Computed values

vdW-DF3-opt2 gives Ba4Ru3O10 (space group Cmce) a single-crystal elastic constant C33 of 166 GPa, a single-crystal elastic constant C44 of 49.3 GPa and a single-crystal elastic constant C66 of 43.5 GPa.
PET-OMat-S (machine-learned potential) gives P at the Pb position (PPb) in rocksalt PbSe (site fraction 1/16) a substitution energy of 1.84 eV.